With PET-OMat-S (machine-learned potential), we obtain for Ni9InSn2 in P-6m2 a cell volume of 169.4 Å³ and a number of formula units Z of 1. Calculations on Ti4VCo in P4/mmm with HSEsol yield a unit cell volume (6 atoms) of 86.32 Å³. With DFT-PBE, we obtain for Ba1 Ca2 Mg3 Si3 in P4/nmm, no. 129 a unit cell volume of 451.6 Å³, a number of formula units Z of 2 and a volume per atom of 25.09 Å³. With r²SCAN+rVV10, we obtain for SrAuCrTe3 in P21/m a cell volume (12 atoms) of 326.6 Å³. With DFT-HSE06, we obtain for Ag1 Ni2 Pd1 Sn2 in Cmmm, no. 65 a cell volume V (Z = 2) of 214.6 Å³. Calculations on Co9 Ta2 V1 in P4/mmm, no. 123 with DFT-r2SCAN yield a cell volume of 138.4 Å³ and a number of atoms in the cell of 12. With MS-PBEl, we obtain for Al2 In1 P1 Sb2 in Imm2, no. 44 a unit cell volume (12 atoms) of 340.4 Å³. With DFT-PBEsol, we obtain for Br1 Cl1 Na2 in P4/mmm, no. 123 a cell volume V of 96.77 Å³, a number of atoms in the cell of 4 and a volume per atom of 24.19 Å³.